Calculated properties

r2SCAN + spin-orbit coupling predicts that mobile electrons in NbO2I (space group Pnma) (remark: The undoped crystal's own electrons and holes change the coefficient by 10 μV/K or more up to 10¹⁸ per cm³ at 900 K, and the second set's often at heavier doping and lower temperature too. Those values hang on the gap, and on giving electrons and holes the same relaxation time. r2SCAN usually makes a gap too narrow. HSE06 gives these bands a gap of 1.67 eV) has a Seebeck coefficient at 300 K and a carrier concentration of 1e+18 cm⁻³ of -505 μV/K, a Seebeck coefficient at 300 K and a carrier concentration of 1e+19 cm⁻³ of -310 μV/K, a Seebeck coefficient at 300 K and a carrier concentration of 1e+20 cm⁻³ of -139 μV/K and a Seebeck coefficient at 300 K and a carrier concentration of 1e+21 cm⁻³ of -82 μV/K.

DFT (r2SCAN) gives HfTaNb2C2N2 (space group I4/mmm) a cell volume per atom of 11.2 Å^3/atom.

r2SCAN+rVV10 with HSE06 band edges gives Se vacancy in MgCdSe2 (space group R3m) (site 3a at 0 0 0.88) a ZPL for capture of a valence-band hole (initial charge state +1) of 1.48 eV, a mean energy of the phonons coupled to hole capture by a centre of charge +1 of 11 meV and a classical barrier for nonradiative hole capture in charge state +1 of 0.03 eV.

GLLB-SC predicts that CdCN2 (space group I-42d) (+1.5% (100) biaxial strain, out-of-plane dimension fixed) has a computed direct band gap of 4.729 eV.

evGW0@r2SCAN predicts that RbScGaF7 (space group Immm) has a median ħω of optical transitions of 18.82 eV.

DFT (r2SCAN) predicts that the Mg-In compound Mg2In5 (space group P4/mbm) has an E_form of -0.10 eV/atom.

Boltzmann equation in r2SCAN gives platinum titanium oxide (Pt2TiO6) (space group Pnn2) a r2SCAN BTE coherent share of κ_lat at 300 K of 3.10 %, a r2SCAN Boltzmann-transport lattice thermal conductivity anisotropy (highest/lowest direction) at 300 K of 3.80, a smallest principal value of the lattice thermal conductivity tensor at 300 K from the Boltzmann transport equation with r²SCAN of 8.61 W/mK, a mean fractional phonon linewidth at T = 300 K from r²SCAN Boltzmann transport calculations of 2.26 % and a BTE-calculated mean phonon thermal conductivity κph at 300 K using the r²SCAN functional of 17.52 W/mK.

r2SCAN+rVV10 with HSE06 band edges gives I4/mmm Ba2ZrS4(001) on Pca21 HfO2(100) an Ev(Ba2ZrS4) - Ev(HfO2) of 2.16 eV and an Ec(Ba2ZrS4) - Ec(HfO2) of -2.52 eV.

r2SCAN+U predicts that Ti11O14 (space group P-1) has an energy separation to the next valence band of the same spin of 0.08 eV.

DFT (r2SCAN) predicts that Y7AsS5 (space group Cmcm) has a ρλ figure of merit along the worst transport axis of 40.9 ×10⁻¹⁶ Ω m² and a transport spin polarisation of 4 %.

HSE06 + spin-orbit coupling predicts that the Zn0.1875Cd0.8125S/Al0.4375Ga0.5625P0.875Sb0.125 interface on a (110) Ge substrate has an Ev(Zn0.1875Cd0.8125S) - Ev(Al0.4375Ga0.5625P0.875Sb0.125) of -1.179 eV, a computed energy gap of Zn0.1875Cd0.8125S of 2.228 eV and a computed energy gap of Al0.4375Ga0.5625P0.875Sb0.125 of 1.717 eV.

DFT (r2SCAN) predicts that a neutral Cd vacancy in Ag2CdGeS4 (space group Pmn21) (Cd-rich) has a formation energy before geometry optimization of 3.48 eV and a Δμ_tot of 0.0 μB.